When SrNbWTe₅ in P2₁/m, no. 11 is calculated with r2SCAN, the unit-cell volume is 980.2 Å³ and the number of formula units Z is 4. When CoCu in Imma, no. 74 is calculated with PET-OMat-S (machine-learned potential), the unit cell volume (Z = 8) is 181.4 Å³. We ran LDA on AgCl in P6₃mc, no. 186 and found that its unit cell volume is 96.24 Å³, its number of formula units Z is 2 and its volume per atom is 24.06 Å³. We ran r2SCAN+U on RuVO₅ in Imma, no. 74 and found that its cell volume (Z = 4) is 394.0 Å³ and its volume per atom is 14.07 Å³. When Eu2Ca4Sn5Pb3 in C2 is calculated with PBEsol, the unit-cell volume (28 atoms) is 857.2 Å³. We ran r2SCAN on hexagonal TiB₂ and found that its unit cell volume is 25.53 Å³ and its number of atoms in the cell is 3. We ran r2SCAN on BiU₂N₂ in I4/mmm, no. 139 and found that its volume of the conventional unit cell is 195.3 Å³, its number of atoms in the cell is 10 and its volume per atom is 19.53 Å³. When In₂Ga₅N₇ in I-4m2, no. 119 is calculated with GFN1-xTB (tight binding), the unit cell volume is 391.0 Å³ and the number of atoms in the cell is 28. When Ta9Nb2 in C2/m is calculated with PET-OMAD-S (machine-learned potential), the cell volume V (Z = 2) is 388.3 Å³. We ran PBEsol on Sn5Si8C in R3m and found that its unit cell volume (hexagonal axes) is 979.4 Å³, its number of formula units Z is 3 and its volume per atom is 23.32 Å³. When BeSnSb₂ in I-42d, no. 122 is calculated with rev-vdW-DF2, the unit cell volume (Z = 4) is 453.5 Å³. We ran r2SCAN on ZrV₂B₆ in P6/mmm, no. 191 and found that its volume of the conventional unit cell is 77.13 Å³ and its number of formula units Z is 1. We ran r2SCAN on RbBO2 in R-3c and found that its conventional cell volume (hexagonal axes) is 1162 Å³ and its number of formula units Z is 18. We ran LDA on FePt₂Pd in P4/mmm, no. 123 (remark: not the ground state) and found that its unit cell volume (Z = 1) is 55.00 Å³. When Nb₅Ni in Cmmm, no. 65 is calculated with r2SCAN, the unit cell volume (12 atoms) is 201.1 Å³. When K₂PbAs₂ in Ibam, no. 72 is calculated with r2SCAN, the unit-cell volume (Z = 4) is 711.3 Å³ and the volume per atom is 35.56 Å³. When pseudocubic Si₃P₄ in P-43m, no. 215 is calculated with PBEsol, the unit-cell volume (7 atoms) is 127.4 Å³ and the volume per atom is 18.20 Å³. We ran r2SCAN on Sn₃Ge₄SeTe₆ in C2/m, no. 12 and found that its unit cell volume is 805.8 Å³, its number of atoms in the cell is 28 and its volume per atom is 28.78 Å³. When MoNiAl in P-6m2 is calculated with EAM (force field), the unit cell volume is 45.50 Å³, the number of atoms in the cell is 3 and the volume per atom is 15.17 Å³. We ran PBE on CdSnSb₂ in R3m, no. 160 and found that its volume of the unit cell (hexagonal axes) is 435.9 Å³ and its number of atoms in the cell is 12. We ran rev-vdW-DF2 on SnIn2Se2Te2 in R3m and found that its cell volume (hexagonal axes, 21 atoms) is 598.1 Å³ and its volume per atom is 28.48 Å³. When Pt₂ZnAl₃ in Pn-3m, no. 224 is calculated with r2SCAN+rVV10, the unit cell volume (Z = 2) is 204.0 Å³ and the volume per atom is 17.00 Å³. When Heusler TiRu2Al in Fm-3m is calculated with AM05, the unit cell volume is 218.1 Å³ and the number of formula units Z is 4. We ran r2SCAN on GdLuO₃ in Pnma, no. 62 and found that its cell volume V (Z = 4) is 274.8 Å³. We ran HSE06 on Rb4RhO4 in C2/m and found that its unit cell volume (18 atoms) is 389.3 Å³. When CsIO3 in R3m is calculated with r2SCAN, the unit cell volume (hexagonal axes) is 309.2 Å³ and the number of atoms in the cell is 15. We ran r2SCAN+rVV10 on Mg(HF)₂(BF₄)₂ in P-1, no. 2 and found that its conventional cell volume is 158.1 Å³ and its number of atoms in the cell is 15. When Be(OH)F in Cc, no. 9 is calculated with r2SCAN, the volume of the unit cell (16 atoms) is 139.8 Å³ and the volume per atom is 8.740 Å³. When A15 Mo₃Pt in Pm-3n, no. 223 is calculated with PBEsol, the cell volume is 121.8 Å³ and the number of formula units Z is 2. When Mg₄Ag₃In in P4/mmm, no. 123 is calculated with r2SCAN, the conventional cell volume (Z = 1) is 152.3 Å³. When LaNiB in P213 is calculated with PBE, the cell volume V (Z = 4) is 194.4 Å³. We ran LDA on LaFeGe₃ in I4mm, no. 107 and found that its cell volume V is 178.6 Å³ and its number of formula units Z is 2.